PbSn2Si in No. 122, -1% [110] uniaxial strain by MACE-MPA-0 (machine-learned potential) → strain energy per atom 0.225 meV atom⁻¹, stress along the uniaxial loading direction (positive for tension) -0.220 GPa
CdZn4S3Te2 in R3m, -0.75% biaxial strain in the (11-20) plane by PET-OMAD-S (machine-learned potential) → strain energy per atom 0.842 meV atom⁻¹, avg. in-plane stress (+ = tension) -0.764 GPa
SiO2 in No. 141, -1% [100] uniaxial strain by DFT-PBEsol → strain energy per atom 0.715 meV atom⁻¹, stress along the uniaxial loading direction (positive for tension) -1.134 GPa
4H-ZnS in P63mc, +2.4% uniaxial strain along [11-20], other dimensions held by Stillinger-Weber (force field) → strain energy per atom 3.574 meV atom⁻¹, stress along the uniaxial loading direction (positive for tension) 2.447 GPa
Hg2Cd5S6Se in No. 44, -2% [100] uniaxial strain by DFT (r2SCAN) → strain energy per atom 1.525 meV atom⁻¹, stress along the uniaxial loading direction (positive for tension) -0.938 GPa
Cr5CuSe8 in No. 216, biaxially strained by -2.4% in the (001) plane by MACE-MPA-0 (machine-learned potential) → strain energy per atom 5.964 meV atom⁻¹, avg. in-plane stress (+ = tension) -1.934 GPa
SnSiO4 in No. 82, -2.4% [100] uniaxial strain by PET-OMat-S (machine-learned potential) → strain energy per atom 1.186 meV atom⁻¹, stress along the uniaxial loading direction (positive for tension) -0.851 GPa
CoZrHf2 in No. 36, -1.6% [100] uniaxial strain by PET-MAD-S 1.6 (machine-learned potential) → strain energy per atom 2.131 meV atom⁻¹, stress along the uniaxial loading direction (positive for tension) -2.215 GPa
ZnTe in F-43m, +2.25% biaxial strain in the (111) plane, other dimensions held by Stillinger-Weber (force field) → strain energy per atom 10.71 meV atom⁻¹, avg. in-plane stress (+ = tension) 2.667 GPa
Zr4N2O5 in No. 108, biaxially strained by +1% in the (110) plane by DFT-PBEsol → strain energy per atom 2.843 meV atom⁻¹, avg. in-plane stress (+ = tension) 3.819 GPa
In4GaP5 in I-4, -1.5% uniaxial strain along [100] by DFT (LDA) → strain energy per atom 1.251 meV atom⁻¹, stress along the uniaxial loading direction (positive for tension) -1.112 GPa
Ru, +3% [11-20] uniaxial strain by PET-OMAD-S (machine-learned potential) → strain energy per atom 17.07 meV atom⁻¹, stress along the uniaxial loading direction (positive for tension) 13.43 GPa
GaAlSe2 in I4/mcm, +1.5% biaxial strain in the (001) plane, other dimensions held by DFT (r2SCAN) → strain energy per atom 1.866 meV atom⁻¹, avg. in-plane stress (+ = tension) 0.964 GPa
SnAuLa in No. 186, biaxially strained by +2% in the (0001) plane by DFT (r2SCAN) → strain energy per atom 7.858 meV atom⁻¹, avg. in-plane stress (+ = tension) 2.368 GPa
AlGa3InSb5 in No. 8, +3% [1-100] uniaxial strain by DFT (LDA) → strain energy per atom 6.162 meV atom⁻¹, stress along the uniaxial loading direction (positive for tension) 2.222 GPa
AcBr2I in No. 63, +1% [010] uniaxial strain by DFT-PBEsol → strain energy per atom 0.276 meV atom⁻¹, stress along the uniaxial loading direction (positive for tension) 0.256 GPa